compound; symmetry; theory; result; expt.
niobium carbide; P-6m2; r²SCAN; "elastic constant C13 136.9 GPa; elastic constant C33 713.6 GPa; elastic constant C44 34.67 GPa; Poisson's ratio (Hill average) 0.345"; NbC (fcc, Fm-3m): Poisson's ratio 0.21
CaVMnP2; I-4m2; PBEsol; "elastic constant C13 59.09 GPa; elastic constant C33 63.89 GPa; elastic constant C44 69.56 GPa; largest spin moment on one atom 2.077 μB; Poisson's ratio (Hill average) 0.254; longitudinal speed of sound in a polycrystal 5.508 km/s"; -
HfSnS4; I-4; PBEsol; "elastic constant C13 13.69 GPa; elastic constant C33 28.70 GPa; elastic constant C44 10.69 GPa; Poisson's ratio (Hill average) 0.246; longitudinal speed of sound in a polycrystal 2.163 km/s; transverse speed of sound in a polycrystal 1.256 km/s"; -
MoFe2InN; P4/mmm; PBEsol; "elastic constant C13 109.5 GPa; elastic constant C33 504.3 GPa; elastic constant C44 93.99 GPa; largest spin moment on one atom 1.866 μB; Poisson's ratio (Hill average) 0.279; longitudinal speed of sound in a polycrystal 6.429 km/s"; -
Be4SeTe3; P-4m2; PBEsol; "elastic constant C13 43.20 GPa; elastic constant C33 104.4 GPa; elastic constant C44 52.84 GPa; Poisson's ratio (Hill average) 0.226; longitudinal speed of sound in a polycrystal 4.939 km/s; transverse speed of sound in a polycrystal 2.939 km/s"; -
lanthanum bromide; R-3; HSE06+D3; "elastic constant C13 2.19 GPa; elastic constant C33 9.07 GPa; elastic constant C44 1.93 GPa; Poisson's ratio (Hill average) 0.349"; -